DFT results

When Pd3Cu6Au intermetallic in P2_1/m, #11 is calculated with r2SCAN, the E_above_hull is 23 meV/atom, the E_coh is 4.01 eV per atom, the density of states at the Fermi level is 0.30 per eV per atom, the band value of the electronic specific heat coefficient is 7.0 mJ/(mol K²), the ρ_calc is 11.31 g/cc and the DFT+SOC formation energy is -0.102 eV per atom.
When WCoB in Pnma (double counting: fixed, bands: r2scan, kelvin: 600) is calculated with r2SCAN+DMFT at 600 K with a fixed double counting, the share of the density of states projected onto magnetic ions at the poorer gap edge in dynamical mean-field theory (0 if there is no gap or a wide band sets it) is 0.00 % and the electronic heat capacity coefficient by DMFT is 1.5 mJ/(mol K²).
When V2Pd5Pt intermetallic in I4/mmm, #139 is calculated with PBEsol+DMFT (remark: not the ground state), the electronic heat capacity coefficient is 119.76 mJ/(mol K²).
When zirconium gold carbide (Zr3AuC2) in P6_3/mmc, #194 is calculated with r2SCAN, the E_above_hull is 19 meV/atom, the E_coh is 6.82 eV per atom, the density of states at the Fermi level is 0.52 per eV per atom, the band value of the electronic specific heat coefficient is 7.32 mJ/(mol K²), the ρ_calc is 8.71 g/cc and the DFT+SOC formation energy is -0.879 eV per atom.
We ran PBEsol+DMFT on TaRh2 intermetallic in Immm, #71 and found that its electronic heat capacity coefficient is 7.413 mJ/(mol K²).
When Ba2Pd6Bi intermetallic in C2/m, #12 is calculated with r2SCAN, the E_above_hull is 65 meV/atom, the E_coh is 3.92 eV per atom, the density of states at the Fermi level is 0.59 per eV per atom, the band value of the electronic specific heat coefficient is 12.42 mJ/(mol K²), the ρ_calc is 9.40 g/cc and the DFT+SOC formation energy is -0.470 eV per atom.
When cobalt aluminum silicide (Co2AlSi) in Fm-3m, #225 (-0.8% (110) biaxial strain) is calculated with PBEsol+DMFT, the electronic heat capacity coefficient is 21.176 mJ/(mol K²).
When BaAg7Al5 intermetallic in Imm2, #44 is calculated with r2SCAN, the E_above_hull is 33 meV/atom, the E_coh is 3.22 eV per atom, the density of states at the Fermi level is 0.27 per eV per atom, the band value of the electronic specific heat coefficient is 8.3 mJ/(mol K²) and the ρ_calc is 7.02 g/cc.
When RuIrO4 in Cmmm is calculated with r2SCAN, the isochoric molar heat capacity at 50 K is 8.4 J/(mol K), the isochoric molar heat capacity at 100 K is 31.8 J/(mol K), the isochoric molar heat capacity at 200 K is 75.0 J/(mol K), the isochoric molar heat capacity at 298 K is 103.2 J/(mol K), the isochoric molar heat capacity at 600 K is 134.4 J/(mol K) and the isochoric molar heat capacity at 1000 K is 144.0 J/(mol K).
When Ti2ZnAl3 intermetallic in Cmmm, #65 is calculated with PBEsol+DMFT, the electronic heat capacity coefficient is 8.616 mJ/(mol K²).
We ran r2SCAN on Sr2MgSn6 in P-3m1 and found that its E_above_hull is 54 meV/atom, its E_coh is 3.15 eV per atom, its density of states at the Fermi level is 0.41 per eV per atom, its band value of the electronic specific heat coefficient is 8.73 mJ/(mol K²), its ρ_calc is 5.81 g/cc and its DFT+SOC formation energy is -0.392 eV per atom.
When palladium vanadium telluride (PdVTe5) in Cmcm, #63 is calculated with r2SCAN+rVV10, the E_above_hull is 92 meV/atom, the E_coh is 3.42 eV per atom, the density of states at the Fermi level is 0.35 per eV per atom, the band value of the electronic specific heat coefficient is 5.74 mJ/(mol K²), the ρ_calc is 7.07 g/cc and the DFT+SOC formation energy is -0.288 eV per atom.
We ran r2SCAN, harmonic, at constant volume on Dy2Pt2Pb in P4/mbm and found that its Cv (r2SCAN, harmonic, T = 298 K) is 123.0 J/(mol K).
We ran r2SCAN on Sc2PdIn8 intermetallic in P4/mmm, #123 and found that its E_above_hull is 8 meV/atom, its E_coh is 3.27 eV per atom, its density of states at the Fermi level is 0.38 per eV per atom, its band value of the electronic specific heat coefficient is 9.9 mJ/(mol K²) and its ρ_calc is 7.52 g/cc.
We ran r2SCAN on Rh2CoSn in I4/mmm and found that its static bulk modulus is 198 GPa, its heat capacity at constant pressure (T = 300 K) is 99.2 J/(mol K), its heat capacity per unit mass at 300 K is 0.259 kJ/(kg K) and its molar electronic heat capacity Ce is 0.8 J/(mol K).
When Au2BiTe in R-3m is calculated with r2SCAN+rVV10, the E_above_hull is 114 meV/atom, the E_coh is 3.17 eV per atom, the density of states at the Fermi level is 0.49 per eV per atom, the band value of the electronic specific heat coefficient is 4.64 mJ/(mol K²), the ρ_calc is 12.45 g/cc and the DFT+SOC formation energy is 0.031 eV per atom.